Computed values

| compound | symmetry | theory | remark | result |
|---|---|---|---|---|
| WOs8Pd intermetallic | Amm2 | DFT (r2SCAN) | - | unit cell volume (20 atoms) 284.4 Å³ |
| MnIr2 | Cm | DFT (r2SCAN) | - | conventional cell volume 168.1 Å³; number of atoms in the cell 12 |
| Tl2TeS4 | C2/m | rev-vdW-DF2 | - | unit-cell volume (14 atoms) 370.9 Å³ |
| Zr4AuCu | Cmmm | vdW-DF3-opt2 | - | unit cell volume 239.9 Å³; number of formula units Z 2; volume per atom 19.99 Å³ |
| Rh2Zr3Cd intermetallic | Fmmm | hybrid DFT (HSE06) | - | volume of the conventional unit cell (Z = 4) 510.3 Å³ |
| K2CdTiSe4 (potassium cadmium titanium selenide) | I-42m | r2SCANh | - | unit cell volume 444.0 Å³; number of atoms in the cell 16 |
| RuCu3Al6 intermetallic | P3m1 | mBEEF | - | cell volume 147.1 Å³; number of formula units Z 1 |
| Au2CdSiS4 | I-42m | DFT (r2SCAN) | - | volume of the unit cell (Z = 2) 352.4 Å³; volume per atom 22.02 Å³ |
| Co7Ir intermetallic | P4/mmm | DFT (r2SCAN) | doubtful: it relaxed to a cell whose proportions differ from the given one's by over 8% | unit-cell volume 92.45 Å³; number of formula units Z 1; volume per atom 11.56 Å³ |
| SrLi2SiTe4 | I-42m | DFT (PBEsol) | - | volume of the conventional unit cell (Z = 2) 462.3 Å³ |
| CdSnSb2 | I-42d | DFT (PBEsol) | - | volume of the unit cell (16 atoms) 548.3 Å³; volume per atom 34.27 Å³ |
| Li7CuF9 | C2 | DFT (r2SCAN) | - | volume of the conventional unit cell (Z = 2) 298.2 Å³; volume per atom 8.770 Å³ |
| Na4OIBr | I4mm | DFT (r2SCAN) | - | unit-cell volume (Z = 2) 322.1 Å³ |
| IrCo5Ni intermetallic | Cmmm | DFT (PBEsol) | - | unit cell volume (28 atoms) 306.9 Å³ |
| Zn2BiSbN4 | Pmn21 | DFT (PBEsol) | - | cell volume V 230.8 Å³; number of formula units Z 2; volume per atom 14.43 Å³ |
| La10Zn6O21 | P21 | r2SCAN+U | - | unit cell volume 1063 Å³; number of formula units Z 2 |
| YMoB3 (yttrium molybdenum boride) | P21/m | DFT (r2SCAN) | - | volume of the conventional unit cell 115.1 Å³; number of formula units Z 2; volume per atom 11.51 Å³ |
| Cu4Ga3FeS8 (copper gallium iron sulfide) | C2 | DFT (r2SCAN) | - | unit cell volume 593.1 Å³; number of formula units Z 2 |
| Sr2ZrTiO6 | P4/mmm | DFT (PBEsol) | - | cell volume (10 atoms) 130.3 Å³; volume per atom 13.03 Å³ |
| monoclinic Ga2S3 | Cc | RPBE | - | unit cell volume 485.0 Å³; number of atoms in the cell 20 |
| InGaCrAlO6 | R3 | OFR2 | - | volume of the unit cell (hexagonal axes) 300.3 Å³; number of formula units Z 3; volume per atom 10.01 Å³ |
| CuBrCl | P21/m | HSE06+D3(BJ) | doubtful | volume of the conventional unit cell (Z = 2) 137.5 Å³ |
| Mg2BeCd3Se6 (magnesium beryllium cadmium selenide) | P3m1 | DFT (PBEsol) | - | volume of the unit cell 308.0 Å³; number of atoms in the cell 12 |
| vacancy-ordered double perovskite cesium hafnium chloride | - | DFT (PBE) | - | volume of the conventional unit cell 1241 Å³; number of atoms in the cell 36 |
| KFe2S3 (potassium iron sulfide) | Cmcm | DFT (PBE) | - | volume of the conventional unit cell (24 atoms) 544.3 Å³; volume per atom 22.68 Å³ |
| AlGa3NPAs2 | Cm | DFT (r2SCAN) | - | conventional cell volume 298.8 Å³; number of formula units Z 2 |
| germanium disulfide | P21/c | r2SCAN+rVV10 | - | unit cell volume (12 atoms) 290.3 Å³ |
| CsCl-type LuMg | - | DFT (PBEsol) | - | volume of the conventional unit cell 49.80 Å³; number of atoms in the cell 2 |
| zinc germanium nitride | R-3m | PET-OMAD-S (machine-learned potential) | - | volume of the conventional unit cell (hexagonal axes) 113.6 Å³; number of atoms in the cell 12 |
| BaSrPtO4 (barium strontium platinum oxide) | I4mm | DFT (PBE) | - | unit-cell volume 214.3 Å³; number of formula units Z 2; volume per atom 15.31 Å³ |
| YTiInGa intermetallic | F-43m | SOGGA | not the ground state | unit cell volume 323.1 Å³; number of formula units Z 4 |
| NH4B6PO10(OH)4·H2O | P-1 | r2SCAN+rVV10 | - | volume of the unit cell 599.9 Å³; number of atoms in the cell 66 |